At the BEEF-vdW level, Sc₂BN₃ (C2/m) shows a unit cell volume of 267.3 Å³ and a number of atoms in the cell of 24.
At the hybrid DFT (HSE06) level, NaInSe2 (I-42d) shows a unit cell volume (Z = 4) of 493.0 Å³.
At the DFT (r2SCAN) level, LaNbS4 (I41/a) shows a unit cell volume of 602.8 Å³, a number of atoms in the cell of 24 and a volume per atom of 25.11 Å³.
According to DFT (r2SCAN), lead uranate (R3̄m) has a unit cell volume (hexagonal axes) of 253.3 Å³ and a number of formula units Z of 3.
At the SevenNet-l3i5 (machine-learned potential) level, Ti₃TaNb (C2/m) shows a unit cell volume of 351.5 Å³ and a number of atoms in the cell of 20.
According to rVV10, stannic oxide (P3̄m1) has a unit cell volume (Z = 1) of 41.16 Å³.
According to rVV10, W3MoS7O (Pm) has a unit cell volume of 214.9 Å³ and a number of atoms in the cell of 12.
At the rVV10 level, H2AlCl5 (P1) shows a unit cell volume of 180.0 Å³ and a number of formula units Z of 1.
At the Stillinger-Weber (force field) level, Cd₃HgZnSe₅ (Cm) shows a unit cell volume (20 atoms) of 534.2 Å³.
According to rVV10, Ni2CuTeS5 (Cm) has a unit cell volume (Z = 2) of 317.7 Å³.
According to PBEsol+D3(BJ), CaHgSe₂ (R3̄m) has a unit cell volume (hexagonal axes) of 281.9 Å³ and a number of atoms in the cell of 12.
According to MACE-MPA-0 (machine-learned potential), VRuSi (F-43m) has a unit cell volume of 191.0 Å³, a number of formula units Z of 4 and a volume per atom of 15.91 Å³.
At the DFT (r2SCAN) level, Rb₂Sb₂STeSe₂ (P1) shows a unit cell volume (8 atoms) of 303.8 Å³ and a volume per atom of 37.98 Å³.
According to DFT (r2SCAN), beta-CdP2 (P43212) has a unit cell volume (24 atoms) of 560.9 Å³ and a volume per atom of 23.37 Å³.
According to SevenNet-l3i5 (machine-learned potential), Sr₂AgAuPd₂Si₄ (C222) has a unit cell volume (20 atoms) of 390.1 Å³ and a volume per atom of 19.50 Å³.
According to r²SCAN+rVV10, anhydrous sodium sulfate (Fddd) has a unit cell volume (Z = 16) of 1351 Å³ and a volume per atom of 12.06 Å³.
At the r²SCAN+rVV10 level, Ba₂TeI₂ (P3̄m1) shows a unit cell volume of 236.6 Å³ and a number of formula units Z of 1.
At the DFT (PBEsol) level, HfPtNi2Si4 (Pm) shows a unit cell volume (Z = 1) of 114.2 Å³.
At the hybrid DFT (HSE06) level, CaZrN₂ (R3̄m) shows a unit cell volume (hexagonal axes, 12 atoms) of 158.1 Å³ and a volume per atom of 13.18 Å³.
At the r²SCAN+rVV10 level, Na₂HfTe₃ (C2/m) shows a unit cell volume of 700.8 Å³ and a number of atoms in the cell of 24.
At the vdW-DF-C09 level, Au₂SiS₃ (Cc) shows a unit cell volume of 476.0 Å³ and a number of formula units Z of 4.
At the MACE-MPA-0 (machine-learned potential) level, chalcopyrite BeCN₂ (I4̄2d) shows a unit cell volume (16 atoms) of 98.29 Å³.
At the DFT (r2SCAN) level, rock salt thorium monocarbide (Fm3̄m) shows a unit cell volume of 154.3 Å³ and a number of atoms in the cell of 8.
At the PET-MAD-S 1.6 (machine-learned potential) level, ordered MgS₀.₅Te₀.₅ (P3m1) shows a unit cell volume of 111.0 Å³, a number of atoms in the cell of 4 and a volume per atom of 27.75 Å³.
At the hybrid DFT (HSE06) level, ordered YAs₀.₂₅Sb₀.₇₅ (Cmmm) shows a unit cell volume of 453.7 Å³ and a number of atoms in the cell of 16.
At the PET-OMAD-S (machine-learned potential) level, Co₂GaAl (Fm3̄m) shows a unit cell volume of 181.3 Å³ and a number of formula units Z of 4.
At the DFT (LDA) level, Sc₃AlN₄ (C2/m) shows a unit cell volume of 329.0 Å³ and a number of formula units Z of 4.
At the r²SCANh level, Ruddlesden-Popper Ba₂ZrO₄ (I4/mmm) shows a unit cell volume of 235.8 Å³ and a number of atoms in the cell of 14.
According to DFT (r2SCAN), Tl₂Cd₃F₈ (C2/m) has a unit cell volume (26 atoms) of 498.4 Å³.
At the DFT (LDA) level, Ru (Fm-3m) shows a unit cell volume (4 atoms) of 52.25 Å³ and a volume per atom of 13.06 Å³.
According to hybrid DFT (HSE06), Ag2ZnGeSe4 (Pmn21) has a unit cell volume (16 atoms) of 402.0 Å³.
According to DFT (r2SCAN), BaBeO2 (R-3c) has a unit cell volume (hexagonal axes, Z = 18) of 1099 Å³ and a volume per atom of 15.26 Å³.